First-principles data

DFT-r2SCAN gives hexagonal Ga1 Rh1 U1 in P-62m a sizes of spin moments (with spin-orbit coupling, U) of 1.76 μB.

DFT-r2SCAN predicts that monoclinic Ga1 O1 Sc1 in P21/c has a density of 5.05 g/cm³, an energy above competing phases of 77 meV/atom, a cohesive energy of 5.53 eV/atom and a states at Fermi level of 0.11 per eV per atom.

DFT-r2SCAN predicts that orthorhombic Cr1 V5 in Cmmm has a magnetic moment of 0.15 μB per atom.

DFT-r2SCAN gives hexagonal La1 O2 Rb1 in P63/mmc a field gradient Vzz (Rb) of -8.82 ×10²¹ V/m², a field gradient's asymmetry (Rb) of 0.00, a quadrupole coupling size (Rb) of 28.5 MHz, a highest NQR line (Rb) of 14.2 MHz, a field gradient Vzz (La) of 19.2 ×10²¹ V/m² and a field gradient's asymmetry (La) of 0.00.